Calculated properties

| Formula | Space group | Case | Method | Remark | Result | measured |
|---|---|---|---|---|---|---|
| orthorhombic AuSiAs | No. 29 | - | r²SCAN | - | density 7.83 g/cm³; cohesive energy 3.66 eV/atom | - |
| tetragonal K$_2$CoF$_5$ | No. 123 | - | r2SCAN+U | - | energy of formation -2.7 eV/atom | - |
| MoS$_2$ | - | Mo$_\text{S}$[0] in a sheet, 36-atom cell | AM05 | doubtful | ionization energy 4.6 eV | - |
| orthorhombic NiFeAlO$_4$ | No. 74 | - | GGA-PBE | - | net moment 0.4 μB/atom | NiFeAlO4 (spinel, Fd-3m): saturation moment per atom = 0.0914 μB (0 K, slowly cooled) |